DFT results

Task: estimate the r2SCAN result for La3O3S (R-3, no. 148) (at a temperature of 600 K).
Answer: frequency below which heat is carried (50%) 51 cm-1 and frequency below which heat is carried (90%) 103 cm-1